When Sr2CaMoO6 in Fm-3m, #225 is calculated with PW91, the unit cell volume is 572.5 Å³ and the number of atoms in the cell is 40.

When ordered In0.5Al0.5P in P-4m2, #115 is calculated with DFT (r2SCAN), the unit cell volume is 183.5 Å³ and the number of atoms in the cell is 8.

We ran DFT-PBEsol on Pt2MoO7 in P21/c and found that its unit cell volume (40 atoms) is 436.8 Å³.

We ran DFT-PBEsol on zircon-type HfSiO4 and found that its unit cell volume is 256.6 Å³, its number of formula units Z is 4 and its volume per atom is 10.69 Å³.

We ran PBEsol+D3(BJ) on Cd2HgTe3 in Imm2, #44 and found that its unit cell volume (12 atoms) is 397.4 Å³.

When Ti5WZn2 in I4/mmm is calculated with DFT-PBEsol, the unit cell volume is 248.2 Å³ and the number of formula units Z is 2.

When Hf4C3O in Cmmm, #65 is calculated with DFT (r2SCAN), the unit cell volume is 196.6 Å³ and the number of atoms in the cell is 16.

When MgZn2Cd3O6 in Cm, #8 is calculated with SevenNet-0 (machine-learned potential), the unit cell volume is 348.7 Å³, the number of formula units Z is 2 and the volume per atom is 14.53 Å³.

We ran DFT (r2SCAN) on Re25Co3B12 in Pm, #6 and found that its unit cell volume (Z = 1) is 464.8 Å³.

When V5WRu4 in P4/mmm, #123 is calculated with DFT (r2SCAN), the unit cell volume (Z = 1) is 136.2 Å³ and the volume per atom is 13.62 Å³.

We ran DFT-PBEsol on W7CrN8 in P3m1 and found that its unit cell volume (16 atoms) is 156.2 Å³ and its volume per atom is 9.765 Å³.

We ran PBEsol+D3(BJ) on Cu2TeBr6 in R-3, #148 and found that its unit cell volume (hexagonal axes) is 692.1 Å³ and its number of atoms in the cell is 27.

When ZrSnSi2CGe3 in Cm, #8 is calculated with HISS, the unit cell volume (16 atoms) is 319.0 Å³ and the volume per atom is 19.94 Å³.

When Mn3Co4Ga in I4/mmm, #139 is calculated with DFT-PBEsol (remark: doubtful: it relaxed to a cell whose proportions differ from the given one's by over 8%), the unit cell volume (16 atoms) is 177.8 Å³.

We ran r2SCAN+D3(BJ) on Li3InAl2Se6 in I-4, #82 and found that its unit cell volume (Z = 4) is 1137 Å³.

We ran SCAN+rVV10 on Al5AgSe8 in F-43m, #216 and found that its unit cell volume is 1209 Å³ and its number of atoms in the cell is 56.

We ran DFT (r2SCAN) on Zr5ZnSb3 in P6_3/mcm, #193 and found that its unit cell volume (18 atoms) is 377.6 Å³.

We ran r2SCAN+rVV10 on Y2GaTaO7 in Imma, #74 and found that its unit cell volume (44 atoms) is 525.8 Å³.

We ran DFT-PBEsol on BAl4Sb3As2 in R3m, #160 and found that its unit cell volume (hexagonal axes, 30 atoms) is 743.7 Å³ and its volume per atom is 24.79 Å³.

When Ba2SnTe3 in C2/m, #12 is calculated with r2SCAN+rVV10, the unit cell volume (Z = 4) is 947.8 Å³.

We ran DFT (r2SCAN) on GdBi in P4/mmm, #123 and found that its unit cell volume is 58.92 Å³, its number of atoms in the cell is 2 and its volume per atom is 29.46 Å³.

When Na2AgCaF6 in P1, #1 is calculated with DFT (r2SCAN), the unit cell volume (Z = 1) is 144.8 Å³.

We ran WC on Pb5C3Ge2 in P3m1, #156 and found that its unit cell volume is 233.2 Å³ and its number of atoms in the cell is 10.

When half-Heusler ScPtSb in F-43m is calculated with DFT (r2SCAN), the unit cell volume is 256.8 Å³, the number of atoms in the cell is 12 and the volume per atom is 21.40 Å³.

We ran r2SCAN+rVV10 on La2PtN2 in I4/mmm, #139 and found that its unit cell volume (10 atoms) is 176.6 Å³ and its volume per atom is 17.66 Å³.

When LiLaCuAl in F-43m, #216 is calculated with DFT (r2SCAN), the unit cell volume is 311.2 Å³, the number of atoms in the cell is 16 and the volume per atom is 19.45 Å³.

When Cs2NaPbF6 in Fm-3m is calculated with DFT (r2SCAN), the unit cell volume (40 atoms) is 755.6 Å³ and the volume per atom is 18.89 Å³.

We ran PET-OMat-S (machine-learned potential) on Mn5CoZn4 in P4/mmm, #123 (remark: doubtful: it relaxed to a cell whose proportions differ from the given one's by over 8%) and found that its unit cell volume is 133.9 Å³, its number of formula units Z is 1 and its volume per atom is 13.39 Å³.

When Al3B4N6P in Imm2, #44 is calculated with MACE-MPA-0 (machine-learned potential), the unit cell volume (Z = 2) is 241.2 Å³.

When B4PAsSb2 in I-42m, #121 is calculated with DFT (r2SCAN), the unit cell volume is 244.0 Å³ and the number of atoms in the cell is 16.

We ran PW91 on Ni6BSi2 in P-62m and found that its unit cell volume is 93.73 Å³ and its number of formula units Z is 1.

We ran DFT-PBEsol on NaCl-type YTe and found that its unit cell volume is 223.8 Å³, its number of atoms in the cell is 8 and its volume per atom is 27.97 Å³.